We ran r²SCAN+U+rVV10 on Fe2OBr4 (C2/m) and found that its conventional cell volume (Z = 4) is 730.0 Å³ and its volume per atom is 26.07 Å³.

When Zr3GeO8 (I-42m) is calculated with HSE, the conventional cell volume (Z = 2) is 261.4 Å³.

We ran optB86b-vdW on DyICl2 (C2/m) and found that its conventional cell volume is 543.7 Å³ and its number of formula units Z is 4.

We ran r²SCAN on Cu4Au4Zn3 (Immm) and found that its conventional cell volume is 313.7 Å³ and its number of formula units Z is 2.

When BeOsPb (I4mm) is calculated with LAK, the conventional cell volume is 101.2 Å³ and the number of atoms in the cell is 6.

When NaTl2Bi (Fm-3m) is calculated with PW91, the conventional cell volume is 497.1 Å³ and the number of atoms in the cell is 16.

When Cs4TlPb2BiO6 (P2_1) is calculated with HSE, the conventional cell volume is 789.3 Å³, the number of atoms in the cell is 28 and the volume per atom is 28.19 Å³.

When Zr2NiP2 (P6_3/mmc) is calculated with GGA-PBEsol, the conventional cell volume is 156.5 Å³ and the number of formula units Z is 2.

We ran GGA-PBEsol on Mn4AlC (I422) and found that its conventional cell volume is 117.4 Å³, its number of atoms in the cell is 12 and its volume per atom is 9.787 Å³.

When beta-cuprous aluminate is calculated with GGA-PBEsol, the conventional cell volume (Z = 4) is 174.4 Å³ and the volume per atom is 10.90 Å³.

When Hf5Ag3 (P4/mmm) is calculated with PET-OMat-S (machine-learned potential), the conventional cell volume is 163.8 Å³ and the number of atoms in the cell is 8.

We ran r²SCAN on ZnTe (F-43m) and found that its conventional cell volume is 228.8 Å³ and its number of atoms in the cell is 8.